Simulation summary

According to PET-OMAD-S (machine-learned potential), VTaN2 (P321) has a frequency of the lowest Γ-point optical mode (negative values denote imaginary frequencies) of 155.1 cm-1.
At the rVV10 level, Pb2ZnMgBr8 (C2/m) (uniaxially strained by -4.5% along [010]) shows a frequency of the lowest Γ-point optical mode (negative values denote imaginary frequencies) of 19.40 cm-1.
According to r²SCAN, NiHfSi (P4/nmm) has a frequency of the lowest Γ-point optical mode (negative values denote imaginary frequencies) of 112.0 cm-1.
At the PET-OMAD-S (machine-learned potential) level, CdBe5Te6 (P31m) shows a frequency of the lowest Γ-point optical mode (negative values denote imaginary frequencies) of 51.40 cm-1.
At the Stillinger-Weber (force field) level, Cd3Hg2S5 (R3m) (-1% uniaxial strain along [0001]) shows a frequency of the lowest Γ-point optical mode (negative values denote imaginary frequencies) of 40.71 cm-1.
Experiment gives unstrained MgSe (rock salt, Fm-3m) a refractive index of 2.44 (at 589 nm). Experiment gives unstrained MgSe (rock-salt, Fm-3m) an electronic permittivity of 5.95. According to r²SCAN, NaCl-type magnesium selenide (uniaxially strained by +1.2% along [001]) has a frequency of the lowest Γ-point optical mode (negative values denote imaginary frequencies) of 157.2 cm-1, a mean electronic dielectric constant ε∞ of 5.759, a static refractive index n(0) averaged over directions of 2.400 and a birefringence Δn (ne − no) of 0.008.
According to r²SCAN, Fe2YGeSi (I4mm) (remark: doubtful: it relaxed to a cell whose proportions differ from the given one's by over 8%) has a frequency of the lowest Γ-point optical mode (negative values denote imaginary frequencies) of 127.6 cm-1.
At the PET-OMAD-S (machine-learned potential) level, InScCaMg (F-43m) shows a frequency of the lowest Γ-point optical mode (negative values denote imaginary frequencies) of 119.7 cm-1.
According to GGA-PBEsol, AgCu8 (I4/mmm) (+2.4% biaxial strain in the (001) plane) has a frequency of the lowest Γ-point optical mode (negative values denote imaginary frequencies) of 67.19 cm-1.
At the GGA-PBEsol level, CuLaN (P4/nmm) shows a frequency of the lowest Γ-point optical mode (negative values denote imaginary frequencies) of 31.98 cm-1.
According to HISS+SOC, AlGaBeTe4 (I-4) ((001) plane strained biaxially by +0.8%) has a frequency of the lowest Γ-point optical mode (negative values denote imaginary frequencies) of 75.56 cm-1.
According to r²SCAN, Ca6TiS8 (Fm-3m) has a frequency of the lowest Γ-point optical mode (negative values denote imaginary frequencies) of 107.9 cm-1, an average κL at 300 K of 5.688 W/m·K and a directionally averaged lattice thermal conductivity at 300 K without isotope scattering of 5.761 W/m·K.
At the GGA-PBEsol level, ordered ScTe0.5Se0.5 (R3m) shows a frequency of the lowest Γ-point optical mode (negative values denote imaginary frequencies) of 127.3 cm-1.
According to PET-MAD-S 1.6 (machine-learned potential), AZTS (Ag2ZnSnS4) (Pc) ((001) plane strained biaxially by +0.75%) has a frequency of the lowest Γ-point optical mode (negative values denote imaginary frequencies) of 29.24 cm-1.
When unstrained ZnS (cubic, F-43m) is measured, the electronic permittivity is 5.1 (298 K) and the refractive index is 2.36 (polycrystal, at 600 nm, CVD, hot isostatically pressed, multispectral grade). At the BLYP+D3(BJ) level, zinc-blende ZnS (F-43m) (+4.5% shear strain between [110] and [001]) shows a frequency of the lowest Γ-point optical mode (negative values denote imaginary frequencies) of 276.3 cm-1, a mean electronic dielectric constant ε∞ of 5.899 and a static refractive index n(0) averaged over directions of 2.429.
According to GGA-PBEsol, Cr3Si-type SnMo3 ((110) plane strained biaxially by +1.6%) has a frequency of the lowest Γ-point optical mode (negative values denote imaginary frequencies) of 97.18 cm-1.
At the HSE12 level, ordered Ba0.5Ca0.5O (P4/mmm) shows a frequency of the lowest Γ-point optical mode (negative values denote imaginary frequencies) of -182.6 cm-1.
According to HSE, Ti2ZrC (P63/mmc) has a frequency of the lowest Γ-point optical mode (negative values denote imaginary frequencies) of 41.96 cm-1.
At the r²SCAN level, Sn2Ca (Cmcm) shows a frequency of the lowest Γ-point optical mode (negative values denote imaginary frequencies) of 30.85 cm-1.
According to GGA-PBEsol, CoTa2 (I4/mcm) ((110) plane strained biaxially by +1%) has a frequency of the lowest Γ-point optical mode (negative values denote imaginary frequencies) of 99.45 cm-1.
According to GGA-PBEsol, Cu2MoTi (Imm2) has a frequency of the lowest Γ-point optical mode (negative values denote imaginary frequencies) of 80.18 cm-1.
At the rVV10 level, vanadium(IV) telluride (VTe2) (P-3m1) shows a frequency of the lowest Γ-point optical mode (negative values denote imaginary frequencies) of 97.15 cm-1.
According to r²SCAN, AlInBP3 (Cm) has a frequency of the lowest Γ-point optical mode (negative values denote imaginary frequencies) of 99.20 cm-1, an average κL at 300 K of 26.66 W/m·K and a directionally averaged lattice thermal conductivity at 300 K without isotope scattering of 26.81 W/m·K.
In the lab, unstrained GaN (zinc blende, F-43m) shows an electronic permittivity of 5.35 (single crystal, 300 K). In the lab, unstrained GaN (zincblende, F-43m) shows a refractive index of 2.3 (at 1550 nm). At the GGA-PBEsol level, cubic gallium mononitride (applied [110]–[001] shear of +1.5%) shows a frequency of the lowest Γ-point optical mode (negative values denote imaginary frequencies) of 530.0 cm-1, a mean electronic dielectric constant ε∞ of 5.947 and a static refractive index n(0) averaged over directions of 2.439.
According to HSE, scheelite-type calcium molybdenum oxide (I4_1/a) (+3% axial strain along [110] at fixed cross-section) has a frequency of the lowest Γ-point optical mode (negative values denote imaginary frequencies) of 117.8 cm-1.
At the PET-OMat-S (machine-learned potential) level, Ti3NiRh2 (P4/mmm) shows a frequency of the lowest Γ-point optical mode (negative values denote imaginary frequencies) of 69.50 cm-1.
According to MACE-MPA-0 (machine-learned potential), PtBaNa2O4 (I-4m2) has a frequency of the lowest Γ-point optical mode (negative values denote imaginary frequencies) of -57.75 cm-1.
At the PET-MAD-S 1.6 (machine-learned potential) level, CuLaSi3 (I4mm) shows a frequency of the lowest Γ-point optical mode (negative values denote imaginary frequencies) of 104.8 cm-1.
At the r2SCAN+D3(BJ)-ATM level, BeLi2SiTe4 (I-4) shows a frequency of the lowest Γ-point optical mode (negative values denote imaginary frequencies) of 54.80 cm-1, a mean electronic dielectric constant ε∞ of 6.365, a static refractive index n(0) averaged over directions of 2.523 and a birefringence Δn (ne − no) of 0.077.
According to SevenNet-0+D3(BJ) (machine-learned potential), ilmenite-type sodium metaniobate has a frequency of the lowest Γ-point optical mode (negative values denote imaginary frequencies) of 146.6 cm-1.
According to r²SCAN, BaCa4Cd (P4/mmm) (-1.5% biaxial strain in the (001) plane) has a frequency of the lowest Γ-point optical mode (negative values denote imaginary frequencies) of 34.87 cm-1.
At the optB86b-vdW level, iodine(I) bromide (IBr) (Cmcm) (remark: doubtful: it relaxed to a cell whose proportions differ from the given one's by over 8%) shows a frequency of the lowest Γ-point optical mode (negative values denote imaginary frequencies) of 34.15 cm-1.